Calculated properties

Formula & Symmetry & System & Method & Remark & Result \\
\hline
CoRuP$_2$ & P2$_1$/m, no. 11 & - & r²SCAN & - & elastic constant (C44) 111 GPa; elastic constant (C55) 110 GPa; elastic constant (C66) 99.7 GPa; elastic constant (C15) -8.4 GPa; elastic constant (C25) -18.6 GPa; elastic constant (C35) 8.9 GPa \\
tetragonal Mg$_2$TiO$_4$ & - & - & HSE06 & - & volume 10.7 Å³/atom \\
FeCo$_2$Si$_2$ & Pmma, no. 51 & - & optB86b-vdW & - & density of states within about 0.4 eV of the Fermi level 0.783 states/eV per atom; spin polarisation near the Fermi level -32.39 %; largest spin moment on one atom 1.905 μB \\
YMg3Pd12 & P4/mmm & - & r²SCAN & - & volume 15.7 Å³/atom \\
PtAl$_6$Si$_2$ & P$\bar{6}$2m, no. 189 & - & r²SCAN & - & reflectance (450 nm) 70 %; reflectance (550 nm) 68 %; reflectance (633 nm) 63 %; reflectance (650 nm) 62 % \\
Ba2YTaS6 & Fm-3m & - & r2SCAN+rVV10 & - & shear modulus 36.3 GPa; Young's modulus 93.8 GPa; Poisson ratio 0.29; density 4.79 g/cm³; hydrostatic bulk modulus 74.9 GPa; universal anisotropy index 0.92 \\
CsDy$_2$Cu$_3$S$_5$ & Cmcm, no. 63 & - & r²SCAN & 4f levels left out & gap slope with pressure -14.6 meV/GPa; calculated gap slope with log volume 0.80 eV; calculated least direct gap slope with log volume 0.80 eV; hydrostatic bulk modulus 55.1 GPa \\
Ti$_3$NbRu$_4$ & Pmmm, no. 47 & - & r²SCAN & - & volume 14.8 Å³/atom \\
NaCdSb & Pnma, no. 62 & 300 K & r2SCAN+rVV10 & - & cubic forces at classical thermal displacements percent of harmonic 28; four phonon percent of heat carrying phonons scattering 11; tunnelling percent of conductivity 14 \\
Ca5Mg & Cmmm & - & r²SCAN & - & nearest neighbours (Ca–Mg) 3.68 Å; nearest neighbours (Ca–Ca) 3.72 Å \\
W4Ni3 & P6/mmm & - & HSE06 & - & calculated band gap 0.00 eV \\
CuSe$_2$O$_5$ & Pbcn, no. 60 & - & r²SCAN & - & hole mass (along b) 4.6 m_e; hole mass (along a) 11 m_e; hole mass (along c) 28 m_e \\
Y$_4$O$_4$S$_3$ & Amm2, no. 38 & - & r²SCAN & signs depend on the cell's orientation & electrons' part of the Pockels coefficient (r13) 0.51 pm/V; electrons' part of the Pockels coefficient (r51) 0.81 pm/V; electrons' part of the Pockels coefficient (r33) 0.40 pm/V; electrons' part of the Pockels coefficient (r42) 0.08 pm/V; electrons' part of the Pockels coefficient (r23) 0.07 pm/V \\
Li$_4$Ti$_4$O$_7$N & Pmm2, no. 25 & - & r²SCAN & - & volume 8.8 Å³/atom \\
Cu6ZnGa2 & C2/m & - & r²SCAN & - & unscreened plasma energy of free electrons 8.66 eV; least unscreened plasma energy over polarisations 8.42 eV; lowest plasmon 14.56 eV; plasmonic quality −ε1/ε2 at 633 nm 1.0; sunlight absorbed by an opaque piece 21 %; daylight through a 10 nm film 32 % \\
CaLa$_2$InN & P4/mmm, no. 123 & - & r2SCAN+rVV10 & - & absorption of a small sphere in water (400 to 700 nm) 19 μm²/μm³; absorption of a small sphere in water (700 to 1350 nm) 5.7 μm²/μm³ \\
WTeSe$_3$Br & P$\bar{1}$, no. 2 & - & r2SCAN+rVV10 & - & energy above hull 44 meV/atom; cohesive energy 3.77 eV/atom; density 6.48 g/cm³; formation energy with spin-orbit coupling -0.336 eV/atom \\
CeReH$_9$ & P6$_3$/mmc, no. 194 & - & r²SCAN & - & field gradient Vzz (Re) -0.90 ×10²¹ V/m²; field gradient's asymmetry (Re) 0.00; quadrupole coupling size (Re) 42.0 MHz; highest NQR line (Re) 12.6 MHz \\
Pb(HF$_2$)$_2$ & Fddd, no. 70 & - & r²SCAN & - & electron density of states mass 3.8 m_e; effective density of conduction states at 300 K 1.8e+20 per cm³; distance to the next conduction band 0.53 eV; hole mass 2.5 m_e; hole density of states mass 3.7 m_e; effective density of valence states at 300 K 1.8e+20 per cm³ \\
ZrGaTl$_2$ & I4/mmm, no. 139 & - & PBEsol & - & lowest optical phonon at the zone centre (negative if imaginary) 48.14 cm⁻¹ \\
BiSbS$_3$ & Pnma, no. 62 & - & r2SCAN+rVV10 & - & nearest neighbours (Sb–S) 2.50 Å; nearest neighbours (Bi–S) 2.67 Å \\
TiMo(PO4)3 & R3c & - & r²SCAN & the magnetic order is undecided & largest atomic moment 0.53 μB; magnetisation 0.05 T; lead of parallel spins over the best other order 0.0 meV per magnetic atom \\
Sc6Ru5Ir & Immm & - & r²SCAN & - & nearest neighbours (Sc–Ru) 2.76 Å; nearest neighbours (Sc–Ir) 2.78 Å \\
Ta$_5$B$_6$ & Cmmm, no. 65 & - & r²SCAN & - & resistivity times mean free path along worst axis 14.4 ×10⁻¹⁶ Ω m² \\